Computed values

Within r²SCAN+rVV10, rhombohedral BaSrNBr [R3m] is found to have an energy above hull of 0.0 meV/atom, a cohesive energy of 4.14 eV/atom and a density of 5.09 g/cm³.

monoclinic Y₃Ni₇P₄ [C2/m] was studied in r2SCAN meta-GGA, where its log moment slope with log volume equals 3.04 and its hydrostatic bulk modulus equals 149 GPa.

rhombohedral YNiCuZn [R3m] was studied in r2SCAN meta-GGA, where its shear modulus equals 36.9 GPa, its Young's modulus equals 97.7 GPa, its Poisson ratio equals 0.32, its density equals 6.81 g/cm³, its hydrostatic bulk modulus equals 88.6 GPa and its universal anisotropy index equals 0.59.

Within r2SCAN meta-GGA, orthorhombic BeHf₆N₄ [Cmcm] is found to have a bulk modulus of 216 GPa.

Within HSE06 hybrid DFT, S substituting for O in tetragonal PbO (remark: further charges may be stable) is found to have a transition level above valence band (+2/0) of 0.37 eV and a transition level below conduction band (+2/0) of 1.59 eV.

Within r²SCAN with HSE06 band edges, Al substituting for Si in zircon-type ZrSiO₄ (remark: further charges may be stable) is found to have a transition level above valence band (0/-1) of 1.03 eV and a transition level below conduction band (0/-1) of 5.42 eV.

Within r2SCAN meta-GGA, SrPd2Al9 [I41/amd] is found to have a plasma frequency of 3.57 eV, a rms Fermi velocity of 4.57 ×10⁵ m/s, a resistivity times mean free path of 19.5 ×10⁻¹⁶ Ω m², a lowest plasma frequency of 2.79 eV, a highest plasma frequency of 4.76 eV and a resistivity times mean free path along best axis of 12.5 ×10⁻¹⁶ Ω m².

Pd vacancy in Rb2Pd3Se4 [Fddd] (site 8a at 0.12 0.12 0.12) was studied in HSE06 hybrid DFT, where its transition level above valence band (+2/+1) equals 0.06 eV, its transition level below conduction band (+2/+1) equals 1.57 eV, its transition level above valence band (+1/0) equals 0.49 eV, its transition level below conduction band (+1/0) equals 1.14 eV, its transition level above valence band (0/-1) equals 0.87 eV and its transition level below conduction band (0/-1) equals 0.76 eV.

hexagonal V₄AlSnC₂ [P6̄m2] was studied in r2SCAN meta-GGA, where its nearest neighbours (V–C) equals 2.03 Å, its nearest neighbours (V–Al) equals 2.74 Å and its nearest neighbours (V–Sn) equals 2.83 Å.

Within r²SCAN+rVV10, rhombohedral BaSn₂Sb₂ [R3̄m] is found to have an interband ε2 (3 eV) of 23 and an interband ε2 (5 eV) of 5.5.

monoclinic AgNiPd₂O₆ [C2/m] was studied in r²SCAN+U, where its elastic constant (C46) equals -1.3 GPa.

Within r2SCAN meta-GGA, a (101̄1) slab of hexagonal Y₂InN [P6₃/mmc] is found to have a surface energy of 1.11 J/m2.

A neutral Ge vacancy in Co3Ga2Ge [Cmmm] (24-atom cell, from the pure elements) was studied in DFT (PBEsol), where its formation energy equals 1.02 eV.

cubic V₆AuAl [Pm3̄] was studied in r2SCAN meta-GGA, where its states at the Fermi level equals 1.20 per eV per atom.

SrCo2V2O8 [I41cd] was studied in r²SCAN+U, where its bulk over shear modulus equals 2.07, its longitudinal sound speed equals 5.82 km/s, its transverse sound speed equals 3.15 km/s, its mean sound speed equals 3.52 km/s, its Debye temperature equals 455 K and its minimum lattice thermal conductivity equals 1.3 W/(m K).

chalcopyrite CuGaSe₂ was studied in DFT (PBEsol) (remark: doubtful: the gap is so narrow that the bands may be crossed or inverted), where its calculated band gap equals 0.14 eV. Experimentally, CuGaSe2 (I-42d) has a band gap of 1.6 eV.

Within r²SCAN+U, monoclinic HfV₂F₈ [C2/m] is found to have a quadrupole coupling size (V) of 2.58 MHz and a highest NQR line (V) of 0.546 MHz.

Within r2SCAN meta-GGA, rhombohedral Ba₆NiPdAu₂ [R3] is found to have an elastic constant (C11) of 32.0 GPa, an elastic constant (C12) of 16.2 GPa, an elastic constant (C13) of 16.0 GPa, an elastic constant (C33) of 32.6 GPa, an elastic constant (C44) of 10.9 GPa and an elastic constant (C14) of -0.6 GPa.

tetragonal Sr₂Pt₄Ga₃Sn [P4̄m2] was studied in r2SCAN meta-GGA, where its interband ε2 (0.5 eV) equals 96, its interband ε2 (0.75 eV) equals 48, its interband ε2 (1 eV) equals 37, its interband ε2 (1.25 eV) equals 30, its interband ε2 (1.5 eV) equals 20 and its interband ε2 (2 eV) equals 15.

Within r2SCAN meta-GGA, orthorhombic V₆MoGe [Cmmm] is found to have a unscreened plasma energy of free electrons of 3.81 eV, a least unscreened plasma energy over polarisations of 2.84 eV, a lowest plasmon of 20.76 eV, a sunlight absorbed by an opaque piece of 39 %, a daylight through a 10 nm film of 18 % and a width of hyperbolic range of 0.00 eV.

V5Si [R-3m] was studied in DFT (PBEsol) (remark: doubtful: the cells may differ in a second way, such as a distortion that only some of them made, so their differences needn't come from the stated change), where its lowest optical phonon at the zone centre (negative if imaginary) equals 119.2 cm⁻¹.

Within r2SCAN meta-GGA, triclinic ordered InAl₀.₅Ga₀.₅BAs₃ [P1] is found to have a density of 5.248 g/cm³, a mean distance to the nearest neighbour of 2.250 Å, a lattice constant a of 6.751 Å, a lattice constant b of 6.754 Å, a lattice constant c of 6.817 Å and a mean distance from the As site to its first shell of neighbours of 2.289 Å.

monoclinic FePtSb₄ [P2₁/c] was studied in r2SCAN meta-GGA, where its volume equals 22.3 Å³/atom.

tetragonal Mg₆In₂N [P4/mmm] was studied in r2SCAN meta-GGA, where its nearest neighbours (Mg–N) equals 2.11 Å and its nearest neighbours (Mg–In) equals 3.03 Å.